Q: What does r2SCAN+rVV10 give for Ag3Sn(100) (Pmmn) on top of InSb(110) (F-43m)?
A: The shortest distance across is 2.81 Å and the interface dipole is 0.23 eV.

Q: What does r2SCAN+rVV10 give for TaB(010) (Cmcm) on top of Ba2NF(10-11) (R-3m)?
A: The shortest distance across is 1.91 Å and the interface dipole is 3.45 eV.

Q: What does r2SCAN+rVV10 give for MoO2(010) (P21/c) on top of MoTe2(0001) (P63/mmc)?
A: The shortest distance across is 3.20 Å and the interface dipole is 1.30 eV.

Task: estimate the r2SCAN+rVV10 result for Zr3O(0001) (R-3c) on top of MgO(100) (Fm-3m).
Answer: shortest distance across 2.30 Å and interface dipole 2.63 eV

Task: estimate the r2SCAN+rVV10 result for La(0001) (P63/mmc) on top of Bi2Te3(0001) (R-3m).
Answer: shortest distance across 3.04 Å

Task: estimate the r2SCAN+rVV10 result for Pd4Se(001) (P-421c) on top of MgSb2O6(001) (P42/mnm).
Answer: shortest distance across 2.05 Å and interface dipole -1.43 eV

Q: What does r2SCAN+rVV10 give for V(100) (Im-3m) on top of NaBr(100) (Fm-3m)?
A: The shortest distance across is 2.92 Å and the interface dipole is 1.69 eV.

Task: estimate the r2SCAN+rVV10 result for Al(100) (Fm-3m) on top of CaCN2(11-20) (R-3m), lattice match 4.
Answer: shortest distance across 2.02 Å and interface dipole 1.82 eV

Task: estimate the r2SCAN+rVV10 result for ErSb(100) (Fm-3m) on top of Cu2CdSnTe4(001) (I-42m).
Answer: shortest distance across 2.71 Å and interface dipole -0.24 eV

Task: estimate the r2SCAN+rVV10 result for NbP(001) (I41md) on top of ZrSiS(001) (P4/nmm).
Answer: shortest distance across 2.41 Å

Q: What does r2SCAN+rVV10 give for Co2FeAl(111) (Fm-3m) on top of BAs(111)B (F-43m)?
A: The shortest distance across is 1.89 Å and the interface dipole is -1.12 eV.

Task: estimate the r2SCAN+rVV10 result for YPt2(100) (Fd-3m) on top of CaMoO4(001) (I41/a).
Answer: shortest distance across 2.19 Å and interface dipole -0.197 eV